First-principles data

Within r2SCAN, orthorhombic BaEr6Ir2Po2 (#44) (element: F) (remark: 4f levels left out) is found to have a mean binding energy of F in the voids of 6.05 eV, a swelling on filling with F of 3.6 %, an energy above rivals once filled with F of 121 meV per atom, a mean binding energy of the F that fills it of 6.05 eV and a size of the change of volume for each F atom added of 5.6 Å³.